Simulation summary

rhodium on (110)-oriented GaP capped with 1 atomic layers of silicon by LDA → electron injection barrier 1.67 eV, log10 of the midgap density of states 13.97 per eV and cm², interface separation work (W_sep) 2.99 J m-2
La electrode on InP(110) with a spacer of MgS 2 planes thick by r2SCAN → electron injection barrier 1.02 eV
Pt on 3-plane Si on GaP(110) by LDA → electron injection barrier 1.57 eV, log10 of the midgap density of states 13.69 per eV and cm², interface separation work (W_sep) 2.61 J m-2
Rh/ZnS(1 ML)/Si(110) by PBE → electron injection barrier 1.08 eV, interface separation work (W_sep) 1.93 J m-2, index of interface behavior S 0.16
Ca electrode on InP(110) with a spacer of MgS 1 planes thick by PBE → electron injection barrier 0.128 eV, log10 of the midgap density of states 13.85 per eV and cm², interface separation work (W_sep) 1.08 J m-2